DFT results

lanthanum niobium nitride La3Nb2N6 (space group #139) / DFT-r2SCAN / mean phonon frequency (La): 118 cm-1 / mean phonon frequency (Nb): 239 cm-1 / mean phonon frequency (N): 415 cm-1
barium silver vanadium sulfide BaAg2VS4 (space group #23) / DFT-r2SCAN / mean phonon frequency: 164 cm-1 / Debye temperature of the mean phonon frequency: 314 K / widest phonon gap: 49 cm-1 / zero point energy: 30.5 meV/atom / isochoric specific heat at 298 K: 0.348 J/(g K)